Computed values

hexagonal tin dioxide (SnO₂) (P6₂22); LDA; conventional cell volume (Z = 3): 192.4 Å³; volume per atom: 21.37 Å³
Ca2MnNbO6 (P-1); r2SCAN+U; unit cell volume (20 atoms): 234.2 Å³
MnP-type chromium arsenide; optB88-vdW; unit cell volume (8 atoms): 126.6 Å³; volume per atom: 15.83 Å³
hexagonal potassium bismuthide (P6₃/mmc); PBEsol; cell volume V: 353.0 Å³; number of atoms in the cell: 8; volume per atom: 44.12 Å³